First-principles data

rev-vdW-DF2 gives a sheet of TiSe2 (two layers, turned 180°, Se over a deeper Se) a work function of 5.50 eV.
GFN1-xTB (tight binding) gives ordered NbMo₀.₅W₀.₅SSe₃ (Pmm2) ((1,1) superlattice) a density of states within about 0.4 eV of the Fermi level of 0.560 states/eV per atom.